First-principles data

When Mg2PdAg in Fm-3m is calculated with PBE, the magnetic moment per formula unit is 0.00 μB. When rhombohedral holmium oxyfluoride is calculated with HSE03 (remark: other calculations of this phase find no net moment), the magnetic moment per formula unit is 4.00 μB. We ran PBE+U on Gd2Al3Ge4 in Cmce, #64 and found that its magnetic moment per formula unit is 0.00 μB. We ran HSE06 on wurtzite cadmium selenide and found that its magnetic moment per formula unit is 0.00 μB.